DFT (PBEsol) predicts that AlNa$_{3}$As$_{2}$ (space group Ibam) has a cell volume (24 atoms) of 574.7 Å³.

PET-OMAD-S (machine-learned potential) predicts that NbZr (space group R-3m) has a cell volume (hexagonal axes, Z = 3) of 119.1 Å³.

PBE+D2 predicts that Al$_{4}$As$_{3}$P (space group P-43m) has a cell volume (8 atoms) of 175.1 Å³ and a volume per atom of 21.88 Å³.

SevenNet-l3i5 (machine-learned potential) predicts that Mo$_{3}$Ta (space group Immm) has a cell volume of 131.0 Å³ and a number of atoms in the cell of 8.

PET-OMat-S (machine-learned potential) gives Zn$_{2}$SeTe (space group R3m) a cell volume (hexagonal axes) of 319.1 Å³ and a number of formula units Z of 3.

rMS-RPBEl gives Cd3Y3Au2Ag (space group P-62m) a cell volume of 205.0 Å³, a number of formula units Z of 1 and a volume per atom of 22.78 Å³.

vdW-DF-cx gives Sc3Ir2Hg3 (space group P-62m) a cell volume of 152.1 Å³ and a number of atoms in the cell of 8.

PET-OMAD-S (machine-learned potential) predicts that InNi$_{2}$Sb (space group Pmn2$_{1}$) has a cell volume of 129.0 Å³ and a number of atoms in the cell of 8.

SevenNet-0 (machine-learned potential) predicts that PtGe (space group F-43m) has a cell volume of 177.8 Å³ and a number of atoms in the cell of 8.

r2SCAN meta-GGA predicts that GaCoRuZr (space group F-43m) has a cell volume (16 atoms) of 232.2 Å³.

HSE12s predicts that pyrite-type SiP$_{2}$ (space group Pa-3) has a cell volume (12 atoms) of 183.6 Å³.

r2SCAN+U gives CoP4O12 (space group P-1) a cell volume (34 atoms) of 415.8 Å³.

DFT (PBEsol) gives Hg2SSe (space group P-4m2) a cell volume of 108.9 Å³ and a number of formula units Z of 1.

MS-B86bl gives CuRu (space group Pm-3m) a cell volume (Z = 1) of 24.97 Å³.

PET-MAD-S 1.6 (machine-learned potential) predicts that Sc$_{6}$AsP$_{2}$S$_{3}$ (space group C2/m) has a cell volume (Z = 2) of 445.4 Å³.

r2SCAN+U+rVV10 gives CrOF (space group Pmn2$_{1}$) a cell volume (6 atoms) of 62.52 Å³.